Simulation summary

Compound & Space group & Method & Result \\
\hline
hexagonal TaZn$_{3}$ & #194 & r2SCAN meta-GGA & conventional cell volume (16 atoms) 234.7 Å³; volume per atom 14.67 Å³ \\
B33 HfPt & - & PET-MAD-S 1.6 (machine-learned potential) & conventional cell volume 149.0 Å³; number of formula units Z 4 \\
hexagonal Hf$_{4}$GeC$_{2}$Bi & #187 & DFT (PBEsol) & conventional cell volume 132.9 Å³; number of formula units Z 1 \\
Ga5SbAs4 & I-4 & r2SCAN+rVV10 & conventional cell volume 472.0 Å³; number of atoms in the cell 20; volume per atom 23.60 Å³ \\
trigonal InGeS$_{3}$ & #162 & HSE06+D3 & conventional cell volume 229.0 Å³; number of formula units Z 2 \\
monoclinic NaTlCuBr$_{3}$ & #11 & r2SCAN+rVV10 & conventional cell volume (12 atoms) 335.6 Å³; volume per atom 27.97 Å³ \\
MgSO4·H2O & C2/c & r2SCAN meta-GGA & conventional cell volume 355.7 Å³; number of atoms in the cell 36 \\
hexagonal AgAlSe$_{2}$ (silver aluminum selenide) & #194 & r2SCAN+D3(BJ)-ATM & conventional cell volume (8 atoms) 182.8 Å³ \\
rhombohedral Zr$_{2}$Ni$_{3}$Ir & #166 & DFT (PBEsol) & conventional cell volume (hexagonal axes) 256.6 Å³; number of atoms in the cell 18; volume per atom 14.25 Å³ \\
Na2LiAs9 & C2/m & DFT (PBEsol) & conventional cell volume (24 atoms) 507.3 Å³ \\
trigonal CdBe$_{5}$Se$_{6}$ & #156 & DFT (PBEsol) & conventional cell volume (Z = 1) 222.6 Å³ \\
orthorhombic PtAl$_{7}$ & #69 & r2SCAN meta-GGA & conventional cell volume 491.0 Å³; number of atoms in the cell 32 \\
trigonal In$_{8}$Te$_{4}$Se$_{3}$S & #156 & PBE+D3(BJ) & conventional cell volume 509.4 Å³; number of formula units Z 1 \\
tetragonal FeCo$_{7}$ & #123 & DFT (PBE) & conventional cell volume (8 atoms) 88.68 Å³; volume per atom 11.08 Å³ \\
monoclinic BeGa$_{2}$GeN$_{4}$ & #7 & r2SCAN meta-GGA & conventional cell volume (16 atoms) 164.0 Å³ \\
Sr6PtAg2 & P21/c & r2SCAN meta-GGA & conventional cell volume 703.1 Å³; number of formula units Z 2 \\
tetragonal Ba$_{2}$CuO$_{4}$ & #139 & r2SCAN meta-GGA & conventional cell volume (Z = 2) 207.5 Å³ \\
Y4AuAl3 & P4/mmm & PET-MAD-S 1.6 (machine-learned potential) & conventional cell volume (8 atoms) 186.6 Å³ \\
cubic Rb$_{4}$ClBr$_{3}$ & #221 & DFT (PBEsol) & conventional cell volume 311.4 Å³; number of formula units Z 1; volume per atom 38.92 Å³ \\
monoclinic HfTeCl$_{3}$ & #13 & r2SCAN meta-GGA & conventional cell volume 626.8 Å³; number of formula units Z 4 \\
rhombohedral AgAl$_{5}$ & #166 & revTPSS & conventional cell volume (hexagonal axes, Z = 3) 290.5 Å³; volume per atom 16.14 Å³ \\
K2TaNbO6 & P4/mmm & DFT (PBEsol) & conventional cell volume 126.1 Å³; number of atoms in the cell 10 \\
In8Ga16AsN23 & Pm & HSEsol & conventional cell volume (48 atoms) 606.7 Å³; volume per atom 12.64 Å³ \\
orthorhombic WMo$_{2}$ & #69 & PET-OMat-S (machine-learned potential) & conventional cell volume 191.1 Å³; number of atoms in the cell 12 \\